TiVS4 (No. 10); rVV10; density: 3.371 g/cm³; mean distance to the nearest neighbour: 2.402 Å; lattice constant a: 5.744 Å; lattice constant b: 3.349 Å; lattice constant c: 5.814 Å; β of the conventional cell: 90.09 °
BaCo3(P2O7)2 (P21/c); r2SCAN+U; energy above hull: 0.0 meV/atom; density: 4.13 g/cm³
NiAu5 (No. 65); r2SCAN; density: 17.6 g/cm³
Cu2UO2(PO4)2 (No. 12); r2SCAN; electron effective mass: 8.30 electron masses
ordered K0.875Na0.125 (No. 225); r2SCAN; density: 0.86 g/cm³; energy above competing phases: 17 meV/atom; cohesive energy: 0.87 eV/atom; states at Fermi level: 0.74 per eV per atom
Sc6NS2 (No. 14); r2SCAN; colour CIELAB (L*): 71; colour CIELAB (a*): 0.00; colour CIELAB (b*): 6; colour CIELAB (C*): 6
Na2MnI2Cl2 (C2/m); r2SCAN+U+rVV10 shifted to the HSE06 gap; refractive index at 589 nm (at 46° from c): 1.83; refractive index at 589 nm (at 24° from a): 1.91; refractive index at 589 nm (along b): 1.93
VZn3 (No. 123), double counting: fixed, bands: r2scan, kelvin: 600; r2SCAN+DMFT at 600 K with a fixed double counting; magnetic ions' share of the states at the poorer edge of the gap by DMFT, taken as 0 if there is no gap or a wide band sets it: 0.00 %
MgUI6 (No. 15); r2SCAN+rVV10; theoretical least direct gap: 0.91 eV; theoretical band gap with spin-orbit coupling: 0.74 eV
interface of InGaP (In fraction 0.9375) with InGaP (In fraction 0.8125), coherently strained to (001)-oriented InP; HSE06+SOC; electron barrier from the first layer into the second: 0.057 eV; hole barrier from the first layer into the second: -0.053 eV; theoretical first layer's gap: 1.365 eV; theoretical second layer's gap: 1.368 eV
CsNdSb4O12 (No. 162), carriers: electrons; PBEsol, with the gap widened to HSE06's (remark: 4f levels left out); electronic permittivity with the gap widened to HSE06's: 3.0; static permittivity with the gap widened to HSE06's: 9.6
Ta5Mo4Pt (No. 123); r2SCAN; bulk modulus: 244 GPa
Sc2InSe (No. 160); PBEsol; lattice constant a: 3.599 Å; lattice constant c: 23.33 Å; density: 5.401 g/cm³; mean distance to the nearest neighbour: 2.739 Å
a-Si0.71O0.09H0.2 (2.176 g/cm3); r2SCAN with HSE06's shift (remark: a learned potential made the glass; this method failed a lab check: refractive index); refractive index at 633 nm: 3.601
betaII-Li2MnSiO4, 600 K; r2SCAN+U; median free path (heat carriers): 24 nm; median speed (heat carriers): 3.3 km/s; median lifetime (heat carriers): 6.4 ps
C10H14Br2Ru (No. 2); r2SCAN+rVV10 shifted to the HSE06 gap; refractive index at 589 nm (at 54° from c): 1.86; refractive index at 589 nm (at 43° from b): 1.90; refractive index at 589 nm (at 42° from a): 1.98
Ag2F (10-10) grown on LaBi (100); r2SCAN+rVV10; work of separation: 1.82 J/m²; shortest distance across: 2.23 Å; contact potential: 1.24 eV
Rb2Bi2(SeO3)3F2 (No. 8), fluorine vacancy defect; r2SCAN with HSE06 band edges (remark: further charges may be stable); transition level above valence band (+1/-1): 2.88 eV; transition level below conduction band (+1/-1): 1.65 eV
NiNb2O6 (No. 60); LAK; magnetic moment: 0.22 μB per atom
La2Bi2O7 (No. 4); r2SCAN; electrons per atom (filled shells, La 5d): 1.1; band centre from the valence band top (filled shells, La 5d): -3.22 eV; electrons per atom (filled shells, La 4f): 0.2; band centre from the valence band top (filled shells, La 4f): -2.36 eV; electrons per atom (filled shells, Bi 6s): 1.4; band centre from the valence band top (filled shells, Bi 6s): -8.96 eV
YSbS3 (P21/m), Mn on Sb's site, in the growth that favours it most; r2SCAN+rVV10 with HSE06 band edges (remark: further charges may be stable); formation energy with Fermi level at valence band top (charge -3): 4.13 eV; formation energy with Fermi level at valence band top (charge -4): 6.01 eV
In6N5As (P31m); GFN1-xTB (tight binding); shear modulus (Hill average): 23.06 GPa; Young's modulus (Hill average): 62.37 GPa; elastic constant C11: 102.8 GPa; elastic constant C12: 52.38 GPa; elastic constant C13: 52.21 GPa; elastic constant C33: 115.0 GPa
Hf4MoPd (No. 123); MACE-MPA-0 (machine-learned potential) (remark: without LO-TO splitting); highest zone-center phonon: 142 cm⁻¹
La6Ru2Ir (No. 12); r2SCAN; theoretical band gap with spin-orbit coupling: 0.00 eV
HfZr2N4 (No. 122); r2SCAN; volume: 11.0 Å³ per atom
Sc4V2O9 (No. 165); r2SCAN+U; distance to the next valence band of its spin: 0.00 eV
BeMoO4 (No. 82); r2SCAN; magnetic moment: 0.00 μB per atom
Ta24W7Bi (Fmmm), dilute Bi solute; r2SCAN; heat of solution of the dopant: 1.35 eV; heat of solution of the dopant at saturation: 1.35 eV; change of volume by one atom of the dopant: 8.0 Å³
Ta2Pd9Al (No. 123); r2SCAN; unscreened plasma energy of free electrons: 2.59 eV; least unscreened plasma energy over polarisations: 2.04 eV; lowest plasmon: 21.21 eV; sunlight absorbed by an opaque piece: 42 %; daylight through a 10 nm film: 10 %; width of hyperbolic range: 0.00 eV
spinel MnCr2S4 (Fd-3m); r2SCAN; shear modulus: 37 GPa; Young's modulus: 97 GPa
Y4Mg5 (No. 139); r2SCAN; absorption of a small sphere in water (400 to 700 nm): 23 μm²/μm³; absorption of a small sphere in water (700 to 1350 nm): 4.9 μm²/μm³
RbZrCl5 (C2/c); r2SCAN+rVV10; field gradient Vzz (Rb): -2.11 ×10²¹ V/m²; field gradient's asymmetry (Rb): 0.34; quadrupole coupling size (Rb): 6.81 MHz; highest NQR line (Rb): 3.47 MHz; field gradient Vzz (Zr): 17.1 ×10²¹ V/m²; field gradient's asymmetry (Zr): 0.24